Calculated properties

| formula | space group | functional | remark | result |
|---|---|---|---|---|
| Fe2CoPt2Ni | P4mm | r2SCAN | another spin order may be lower | magnetic moment 9.69 μB/formula unit |
| Ca₃₆IrN₁₁Te₁₈ | P321 | HSEsol | - | total spin moment 0.00 μB per formula unit |
| Ca₂PtAg | Fm-3m | r2SCAN | - | total magnetic moment per formula unit 0.00 μ_B |
| Fe2Co4AlAs | P4/mmm | r2SCAN | - | net moment per formula unit 12.0 μB |
| GaCrSe3 | P31c | r2SCAN+rVV10 | the magnetic order is undecided | magnetic moment per formula unit 3.0 μB |
| Ba2CrOsO6 | P63/mmc | r2SCAN+U | - | magnetic moment 0.00 μB/formula unit |
| CsKCrO₄ | P3m1 | r2SCAN | - | total spin moment 0.00 μB/formula unit |
| ZrMn₉In₂ | P4/mbm | PBE | another spin order may be lower | total magnetic moment 2.26 μB/formula unit |
| MoCo3 | Pm-3m | r2SCAN | another spin order may be lower | net moment 1.18 μB/formula unit |
| MnCuCdAl | P4mm | WC | another spin order may be lower | total magnetic moment 2.59 μB/formula unit |
| AuPb₄ | Ccce | r2SCAN | - | magnetic moment per formula unit 0.00 μB |
| FeCo₂Ni₂ | R3m | vdW-DF2 | another spin order may be lower | magnetic moment per formula unit 6.68 μB |